With r²SCAN+U, we obtain for trigonal Ba3ZnPu2O9 (P-3m1, #164) a formation energy from the elements of -3.0 eV/atom. With DFT-PBEsol, we obtain for Mg2STe (I-42d) a formation energy from the elements of -1.1 eV/atom. Calculations on orthorhombic RbKPdAs (Ama2, #40) with r²SCAN+rVV10 yield a formation energy from the elements of -0.5 eV/atom. Calculations on YZr4O9 (P1) with DFT (r2SCAN) yield a formation energy from the elements of -3.6 eV/atom. Calculations on monoclinic Rb2Pu3ZrO12 (Cm, #8) with DFT (r2SCAN) yield a formation energy from the elements of -2.7 eV/atom. With DFT (r2SCAN), we obtain for monoclinic Cr2NiIr8 (C2/m, #12) a formation energy from the elements of -0.1 eV/atom. With DFT (r2SCAN), we obtain for hexagonal CsZnP (P-6m2, #187) a formation energy from the elements of -0.5 eV/atom. With r²SCAN+rVV10, we obtain for monoclinic Rb3Tm2BiS6 (C2/m, #12) a formation energy from the elements of -1.8 eV/atom. Calculations on hexagonal LuTaN2 (P6_3/mmc, #194) with DFT (LDA) yield a formation energy from the elements of -1.9 eV/atom. Experimentally, Mn3Si (cubic, Fm-3m) has a formation enthalpy of -110.5 kJ/mol (298 K). With MACE-MPA-0 (machine-learned potential), we obtain for cubic Mn3Si (Pm-3n, #223) a formation energy from the elements of -0.3 eV/atom. Calculations on orthorhombic ScIn2AlN4 (Cmmm, #65) with optB88-vdW (remark: doubtful: it includes the strain energy of another functional's geometry) yield a formation energy from the elements of -0.8 eV/atom. With r²SCAN+rVV10, we obtain for Cs2AgInCl6 double perovskite (Fm-3m) a formation energy from the elements of -1.8 eV/atom. Calculations on rhombohedral CsCP (R3m, #160) with DFT (LDA) yield a formation energy from the elements of 0.7 eV/atom. With DFT (r2SCAN), we obtain for monoclinic Rb2KAgF5 (C2/m, #12) a formation energy from the elements of -2.4 eV/atom. Calculations on monoclinic InAsTe3 (P2_1/m, #11) with r²SCAN+rVV10 yield a formation energy from the elements of -0.2 eV/atom. Calculations on cubic PtGaSi (F-43m, #216) with RPA@r²SCAN yield a formation energy from the elements of -0.5 eV/atom. With DFT (r2SCAN), we obtain for hexagonal CaMgIn (P6_3/mmc, #194) a formation energy from the elements of -0.4 eV/atom. With r²SCAN-L, we obtain for tetragonal WCr4 (I4/m, #87) (remark: doubtful: it includes the strain energy of another functional's geometry) a formation energy from the elements of 0.1 eV/atom. With DFT-PBEsol, we obtain for rhombohedral Sc6TeSe12 (R-3, #148) a formation energy from the elements of -1.2 eV/atom. With hybrid DFT (HSE06), we obtain for monoclinic La2O2(SO4) (C2/c, #15) a formation energy from the elements of -2.8 eV/atom. Experimentally, NbO (Pm-3m) has a formation enthalpy of -412 kJ/mol (298 K). With hybrid DFT (HSE06), we obtain for tetragonal NbO (P4/nmm, #129) (remark: doubtful: it includes the strain energy of another functional's geometry) a formation energy from the elements of -1.8 eV/atom. Calculations on orthorhombic C4H2O3 (P2_12_12_1, #19) with r²SCAN+rVV10 yield a formation energy from the elements of -0.5 eV/atom. Calculations on trigonal K2Sr2Ge2O7 (P-3, #147) with DFT (r2SCAN) yield a formation energy from the elements of -2.2 eV/atom. Calculations on tetragonal NdRh2B2C (I4/mmm, #139) with DFT (r2SCAN) yield a formation energy from the elements of -0.7 eV/atom. Calculations on TaTiSi2As2 (P4mm) with r²SCAN+SOC yield a formation energy from the elements of -0.6 eV/atom. With DFT (r2SCAN), we obtain for mullite-type Bi2Ga4O9 a formation energy from the elements of -1.8 eV/atom. Calculations on trigonal BaSr2Zr2PbO9 (P3m1, #156) with DFT (r2SCAN) yield a formation energy from the elements of -3.0 eV/atom. With r²SCAN+U, we obtain for rhombohedral Cr8SnMo7F48 (R-3, #148) a formation energy from the elements of -2.9 eV/atom. With DFT-PBE, we obtain for hexagonal NbAu2 (P6/mmm, #191) a formation energy from the elements of -0.1 eV/atom. Calculations on tetragonal Ni2RuZn (P4/mmm, #123) with DFT (r2SCAN) yield a formation energy from the elements of 0.0 eV/atom. With DFT (r2SCAN), we obtain for monoclinic Ba2Sr5B4S13 (C2/c, #15) a formation energy from the elements of -1.7 eV/atom. With r²SCAN+D3(BJ), we obtain for trigonal Ta2VS6 (P-31m, #162) (remark: doubtful) a formation energy from the elements of -1.2 eV/atom.